Calculated properties

When Mg14CdZnO16 (Pmmm) is calculated with r2SCAN meta-GGA, the hole effective mass along [100] is 0.49 m0 and the hole effective mass along the b axis is 0.52 m0.
When Ba₂PtAuAs₂ (P6̄m2, No. 187) is calculated with r2SCAN+rVV10, the imaginary part of the interband dielectric function at 0.5 eV is 3.4, the imaginary part of the interband dielectric function at 0.75 eV is 11, the imaginary part of the interband dielectric function at 1 eV is 9.2, the imaginary part of the interband dielectric function at 1.25 eV is 18, the imaginary part of the interband dielectric function at 1.5 eV is 15 and the imaginary part of the interband dielectric function at 2 eV is 9.1.
When NiPt5 (C2/m) is calculated with r2SCAN meta-GGA, the formation energy from the elements is -0.05 eV atom⁻¹.
We ran r2SCAN meta-GGA on SrNiAs (P6₃/mmc, No. 194) and found that its dNN(Ni–As) is 2.35 angstrom and its dNN(Sr–Ni) is 3.26 angstrom.
When TiSnS3Se (Pm) (at 8 GPa) is calculated with HSE06+D3(BJ), the density of electronic states g(E) within roughly 0.2 eV on either side of the Fermi level is 0.072 states/eV per atom.
We ran DFT (PBEsol) on wurtz-stannite Cu₂ZnSiS₄ (+0.75% uniaxial strain along [001]) and found that its energy relative to the unstrained structure is 0.462 meV per atom and its uniaxial stress (tension positive) is 1.115 GPa.
When a Mg monovacancy in Mg₂VN₃ (Cmc2₁, No. 36) is calculated with r2SCAN with HSE06 band edges, the E_ZPL (electron capture, initial charge -1) is 1.96 eV, the relaxation energy E_rel (electron capture, initial charge -1) is 0.56 eV, the average phonon energy ⟨ħω⟩ for electron trapping at a defect of charge -1 is 77 meV, the Huang–Rhys factor (lower bound) for electron capture in the -1 charge state is 7.3, the classical electron capture barrier ΔEb (initial charge -1) is 0.88 eV and the PL peak position for radiative electron capture by the -1 charge state is 1.40 eV.
We ran r2SCAN meta-GGA on LaMg₈Ir₄ (I4/mmm, No. 139) and found that its N(EF) is 0.46 per eV per atom.